r²SCAN run on orthorhombic Ag5Au2Zn intermetallic (space group Pbam, #55) finished: unscreened plasma energy of free electrons = 7.72 eV, least unscreened plasma energy over polarisations = 7.40 eV, plasmonic quality −ε1/ε2 at 633 nm = 5.5, sunlight absorbed by an opaque piece = 13 %, daylight through a 10 nm film = 48 %, width of hyperbolic range = 0.00 eV
perturbation theory (r2SCAN) run on orthorhombic RbSnGe2As3 (space group Pnma, #62), temperature: 300, bands: hse06, carriers: holes, doping: 19 finished: electronic permittivity, as AMSET was given it = 9.1
r²SCAN run on tetragonal Mg8Sn intermetallic (space group I4/mmm, #139) finished: field gradient Vzz (Sn) = -5.09 ×10²¹ V/m², field gradient's asymmetry (Sn) = 0.00
r²SCAN run on tetragonal Ca2Ag3InAl4 intermetallic (space group P-4m2, #115) (remark: metallic, and in good metals electrons carry most of the heat) finished: bulk over shear modulus = 2.70, longitudinal sound speed = 4.52 km/s, transverse sound speed = 2.25 km/s, mean sound speed = 2.53 km/s, Debye temperature = 271 K, minimum lattice thermal conductivity = 0.65 W/(m K)